Computed values

* gallium antimonate (C2/m): DFT (PBEsol) enthalpy of formation -1.6 eV/atom
* RaLaCo2O5 (radium lanthanum cobalt oxide) (C2/m): r2SCAN+U shifted to the HSE06 gap index of refraction along c at a wavelength of 589 nm 2.26, refractive index at 589 nm for light polarized along b 2.32, refractive index at 589 nm for light polarized along a 2.50